DFT results

## orthorhombic YMg4Pd in Pmma, No. 51
r2SCAN meta-GGA results
ρph(300 K) along the best-conducting direction (r2SCAN, SOC-corrected where applicable): 17.24 micro-ohm cm

## triclinic FeSi3P5 in P1, No. 1
r2SCAN+rVV10 results
ρ: 3.46 g/cm^3
signed distance to the hull of all other phases (positive above): 49 meV per atom
cohesive energy: 4.36 eV per atom

## tetragonal TaCrPt2 in P4/mmm, No. 123
r2SCAN meta-GGA results
unscreened free-carrier plasma energy ħω_p: 4.90 eV
lowest of the three principal unscreened plasma energies: 4.40 eV
energy of the lowest plasmon mode: 14.13 eV
total solar absorptance of an opaque surface: 42 %
VLT (10 nm film): 15 %
width of the energy range where the principal components of Re ε differ in sign: 0.00 eV

## WMoO6 in R3m
r2SCAN meta-GGA results
formation energy relative to the convex hull: 23 meV per atom
cohesive energy: 6.00 eV per atom
ρ: 5.54 g/cm^3
formation energy E_f calculated with spin–orbit coupling (SOC): -2.160 eV per atom

## rhombohedral MgZn6S6Se in R3m, No. 160
HSE06 hybrid DFT results
theoretical minimum direct band gap: 2.798 eV

## Cu2MgSnTe4 in I-42m
DFT (PBEsol) results
formation energy: -0.26 eV per atom

## β-iron(III) molybdate
r2SCAN+U results
average volume per atom: 16.6 A^3/atom

## triclinic PdPtSe2O6 in P-1, No. 2, -2% uniaxial strain along [001]
HSE06+BSE results
energy of the first bright exciton: 2.359 eV

## tetragonal Al3AsSb2 in I-4m2, No. 119
DFT (PBEsol) results
average volume per atom: 26.9 A^3/atom

## tetragonal SrAu2F8 in I422, No. 97
r2SCAN meta-GGA results
average volume per atom: 16.5 A^3/atom

## LaCuSi in I41md
r2SCAN meta-GGA results
bulk modulus B0: 86 GPa

## orthorhombic Ti3P in Pnma, No. 62
DFT (PBEsol) results
G: 75 GPa
elastic modulus: 194 GPa

## Na(110)–Ga-terminated Ti2GaC(0001) interface
r2SCAN+rVV10 results
separation work: 1.22 J/m^2
adhesion work (no more than twice the surface energy of the metal): 0.53 J/m^2
Young–Dupré contact angle: 0 degrees
interfacial separation: 2.15 Å

## trigonal NaZnAlF6 in P-31c, No. 163
r2SCAN meta-GGA results
r2SCAN gap without SOC: 6.47 eV

## monoclinic Zr2TiTe4 in C2/m, No. 12
r2SCAN+rVV10 results
Vzz(Zr): -4.77 ×10²¹ V/m²
electric field gradient asymmetry η at the zirconium nucleus: 0.01
Zr quadrupolar coupling constant CQ (absolute value): 20.3 MHz
highest zero-field quadrupole resonance frequency of the Zr nuclei: 6.09 MHz
Vzz(Ti): -2.84 ×10²¹ V/m²
electric field gradient asymmetry η at the titanium nucleus: 0.36

## vertical HfNCl/GaS heterostructure of monolayers
r2SCAN+rVV10 results
adhesion energy: 12.90 meV Å⁻²
interlayer spacing: 3.385 Å
interface dipole Δ: -0.058 eV